At the HSE06 level, CmClF2 (Cmcm) shows a calculated smallest valence-to-conduction band separation at the same k-point of 6.50 eV and a calculated E<sub>g</sub> (with SOC) of 5.63 eV.
According to r²SCAN+rVV10, YScSe<sub>3</sub> (No. 44) has a calculated smallest valence-to-conduction band separation at the same k-point of 1.83 eV.
At the HSE06 level, K<sub>2</sub>CuCl<sub>3</sub>F (No. 38) shows a calculated smallest valence-to-conduction band separation at the same k-point of 3.28 eV.
At the HSE06 level, Ca<sub>7</sub>SeBr<sub>12</sub> (No. 148) shows a calculated smallest valence-to-conduction band separation at the same k-point of 5.45 eV, a calculated E<sub>g</sub> (with SOC) of 5.22 eV and a calculated direct gap E<sub>g</sub>,dir with spin-orbit coupling included of 5.35 eV.
At the HSE06 level, Sr2TaMoO6 (Fm-3m) shows a calculated smallest valence-to-conduction band separation at the same k-point of 1.90 eV.
At the PBE0 level, K<sub>2</sub>BeSnTe<sub>4</sub> (No. 121) shows a calculated smallest valence-to-conduction band separation at the same k-point of 2.45 eV, a theoretical density of 4.55 g cm⁻³ and an energy relative to competing phases of 34 meV/atom.
At the HSE06 level, Zn2GaSbO6 (R3) shows a calculated smallest valence-to-conduction band separation at the same k-point of 3.43 eV, a calculated E<sub>g</sub> (with SOC) of 3.43 eV and a calculated direct gap E<sub>g</sub>,dir with spin-orbit coupling included of 3.43 eV.
According to PBE0, Ba4TiIr2O12 (R-3m) has a calculated smallest valence-to-conduction band separation at the same k-point of 2.67 eV, a theoretical density of 7.56 g cm⁻³ and an energy relative to competing phases of 3 meV/atom.
According to HSE06, ZnGaPS (No. 25) has a calculated smallest valence-to-conduction band separation at the same k-point of 1.87 eV.
According to HSE06, CaAl2Si2O7(OH)2·H2O (Pna21) has a calculated smallest valence-to-conduction band separation at the same k-point of 7.13 eV and a calculated E<sub>g</sub> (with SOC) of 7.13 eV.
At the HSE06 level, Ba<sub>4</sub>SrO<sub>5</sub> (No. 87) shows a calculated smallest valence-to-conduction band separation at the same k-point of 3.49 eV and a calculated E<sub>g</sub> (with SOC) of 3.46 eV.
At the HSE06 level, Cs<sub>2</sub>NaCoH<sub>6</sub> (No. 164) shows a calculated smallest valence-to-conduction band separation at the same k-point of 4.23 eV and a calculated E<sub>g</sub> (with SOC) of 4.16 eV.
According to r²SCAN+rVV10, C<sub>14</sub>H<sub>12</sub>O<sub>10</sub>Pb<sub>2</sub>S<sub>2</sub> (No. 14) has a calculated smallest valence-to-conduction band separation at the same k-point of 3.21 eV and a calculated E<sub>g</sub> (with SOC) of 3.12 eV.
At the HSE06 level, C8H12O5 (P-1) shows a calculated smallest valence-to-conduction band separation at the same k-point of 4.43 eV and a calculated E<sub>g</sub> (with SOC) of 4.43 eV.
According to HSE06, K<sub>3</sub>Zn<sub>2</sub>NiF<sub>9</sub> (No. 164) has a calculated smallest valence-to-conduction band separation at the same k-point of 6.35 eV.
According to HSE06, ZrSn<sub>2</sub>O<sub>6</sub> (No. 136) has a calculated smallest valence-to-conduction band separation at the same k-point of 4.26 eV.
At the r²SCAN+rVV10 level, Cs<sub>2</sub>RbGaBr<sub>4</sub> (No. 74) shows a calculated smallest valence-to-conduction band separation at the same k-point of 3.58 eV.
At the HSE06 level, tetragonal NaGaTe2 (I-42d) shows a calculated smallest valence-to-conduction band separation at the same k-point of 2.30 eV and a calculated E<sub>g</sub> (with SOC) of 2.11 eV.
According to HSE06, Ag<sub>3</sub>OF<sub>2</sub> (No. 12) has a calculated smallest valence-to-conduction band separation at the same k-point of 1.45 eV.
At the r²SCAN+U+rVV10 level, LiAgMn<sub>2</sub>Br<sub>6</sub> (No. 146) shows a calculated smallest valence-to-conduction band separation at the same k-point of 3.40 eV.
At the r2SCAN level, La2Mg3Ge6 (Cmcm) shows a calculated smallest valence-to-conduction band separation at the same k-point of 0.33 eV.
At the HSE06 level, KLa<sub>2</sub>OsO<sub>6</sub> (No. 14) shows a calculated smallest valence-to-conduction band separation at the same k-point of 2.80 eV.
According to HSE06, CuOsBr<sub>6</sub> (No. 12) has a calculated smallest valence-to-conduction band separation at the same k-point of 1.67 eV.
According to HSE06, Rb<sub>3</sub>VTeSe<sub>3</sub> (No. 160) has a calculated smallest valence-to-conduction band separation at the same k-point of 2.06 eV, a calculated E<sub>g</sub> (with SOC) of 1.93 eV and a calculated direct gap E<sub>g</sub>,dir with spin-orbit coupling included of 1.93 eV.